Computed values

According to HSE06, TaTi$_{2}$Fe$_{3}$As$_{3}$ (space group Amm2) has a unit cell volume (18 atoms) of 237.7 Å³ and a volume per atom of 13.21 Å³.
According to r2SCAN, alpha-SnS has a unit cell volume of 204.2 Å³, a number of atoms in the cell of 8 and a volume per atom of 25.53 Å³.
At the PBEsol level, Sn2Pb3Ge5 (space group C2) shows a cell volume (20 atoms) of 607.7 Å³.
At the r2SCAN level, SmPtGa (space group Pnma) shows a volume of the conventional unit cell of 241.8 Å³ and a number of atoms in the cell of 12.
At the r2SCAN+rVV10 level, Ca$_{2}$GeTe$_{4}$ (space group Pnma) shows a unit cell volume (Z = 4) of 999.6 Å³.
According to PBEsol, CaLa$_{2}$Ga$_{3}$ (space group P4/mmm) has a unit cell volume of 148.9 Å³ and a number of atoms in the cell of 6.
At the PBEsol level, Pd$_{2}$Mn$_{3}$Ni$_{2}$ (space group Fmm2) (remark: doubtful) shows a unit cell volume (28 atoms) of 344.7 Å³ and a volume per atom of 12.31 Å³.
According to rVV10, SnPtSe$_{4}$ (space group P-3m1) has a cell volume of 145.5 Å³, a number of formula units Z of 1 and a volume per atom of 24.25 Å³.
According to MS2, chalcopyrite AgAlS$_{2}$ has a volume of the conventional unit cell (16 atoms) of 337.8 Å³ and a volume per atom of 21.11 Å³.
At the EAM (force field) level, Mo$_{2}$WAl (space group Imm2) shows a cell volume V of 129.7 Å³ and a number of formula units Z of 2.
At the r2SCAN level, Sc6Co5Ir (space group Cmmm) shows a volume of the conventional unit cell of 377.3 Å³ and a number of formula units Z of 2.
At the PBE level, Ni$_{3}$Cu$_{3}$Sn$_{2}$ (space group R-3m) shows a conventional cell volume (hexagonal axes, 24 atoms) of 330.1 Å³.
At the PBEsol level, Y3PdZn3Si2 (space group P-62m) shows a unit cell volume of 167.2 Å³ and a number of atoms in the cell of 9.
According to PBE+D3, millerite (NiS) (space group R3m) (remark: D3 may have made this false) has a cell volume (hexagonal axes) of 241.0 Å³ and a number of atoms in the cell of 18.
According to vdW-DF-cx, Ga4Al2AsSb5 (space group P3m1) has a volume of the conventional unit cell (Z = 1) of 343.7 Å³.
According to r2SCAN-L, PdAgO$_{2}$ (space group P2/m) has a unit cell volume (8 atoms) of 107.4 Å³ and a volume per atom of 13.43 Å³.
According to r2SCAN, PdZn (space group C2/m) has a unit cell volume of 113.0 Å³, a number of formula units Z of 4 and a volume per atom of 14.12 Å³.
At the PBEsol level, Y$_{5}$Si$_{3}$ (space group P6$_{3}$/mcm) shows a unit cell volume of 381.9 Å³ and a number of formula units Z of 2.
According to r2SCAN, LiZr$_{2}$Tl (space group P4/mmm) has a unit cell volume of 82.96 Å³ and a number of atoms in the cell of 4.
According to r2SCAN+rVV10, CsYCoSe3 (space group Cmcm) has a cell volume V (Z = 4) of 701.8 Å³ and a volume per atom of 29.24 Å³.
At the r2SCAN+rVV10 level, Fr$_{5}$CuPoO$_{2}$ (space group P4/mmm) shows a unit cell volume of 355.6 Å³, a number of formula units Z of 1 and a volume per atom of 39.51 Å³.
At the HSE06 level, LiBiO3 (space group R-3) shows a unit cell volume (hexagonal axes, Z = 6) of 375.0 Å³ and a volume per atom of 12.50 Å³.
According to PET-OMat-S (machine-learned potential), CsCuBr$_{3}$ (space group P6$_{3}$/mmc) has a unit cell volume (Z = 2) of 319.8 Å³.
According to PBEsol, SiTiN$_{2}$ (space group P4/nmm) has a unit-cell volume (8 atoms) of 70.08 Å³.